PBE+D3 gives a sheet of SnTe2 (bilayer, parallel stacking, Te over Te) (remark: doubtful) a density of states within about 0.2 eV of the Fermi level of 0.453 states/eV per atom.
r2SCAN+rVV10 gives LiScSe2 in P3m1 a volume of 22.2 Å³ per atom.
PET-OMat-S (machine-learned potential) predicts that hcp Zn in P6_3/mmc (remark: doubtful: it relaxed to a cell whose proportions differ from the given one's by over 8%) has a lowest optical phonon at the zone centre (negative if imaginary) of 65.24 cm⁻¹.
LDA gives D022 TiAl3 in I4/mmm ((001) in-plane biaxial strain of +1.5%, no out-of-plane cell relaxation) (remark: without LO-TO splitting) a highest zone-center phonon frequency of 332 cm⁻¹.
r2SCAN predicts that Li11Co2N7 in P1 has an energy above competing phases of 39 meV/atom.
LDA gives Pt (-1.2% isotropic strain within the (001) plane) a resistivity times mean free path, ρλ (in the basal plane) of 3.355 10⁻¹⁶ Ω m², a resistivity times mean free path, ρλ (along c) of 3.484 10⁻¹⁶ Ω m², an energy relative to the unstrained cell of 4.154 meV/atom and a mean in-plane stress, positive in tension of -3.868 GPa.
Boltzmann equation in PET-MAD, on a structure that the potential relaxed and DFT didn't gives Li2BePCl in P4/nmm (temperature: 300) a mean lattice thermal conductivity at 300 K by the Boltzmann equation in a learned potential of 2.54 W/(m K), a lattice thermal conductivity in its best direction at 300 K by the Boltzmann equation in a learned potential of 3.25 W/(m K), a lattice thermal conductivity in its worst direction at 300 K by the Boltzmann equation in a learned potential of 1.13 W/(m K), a ratio of the best direction's lattice thermal conductivity to the worst's at 300 K by the Boltzmann equation in a learned potential of 2.88, a mean lattice thermal conductivity with one isotope of each element at 300 K by the Boltzmann equation in a learned potential of 2.57 W/(m K) and a mean width of the phonons, as a share of their frequency, at 300 K by the Boltzmann equation in a learned potential of 7.6 %.
r2SCAN gives RbCrO2 in R-3m a density of 5.42 g/cm³ and a cohesive energy of 4.50 eV/atom.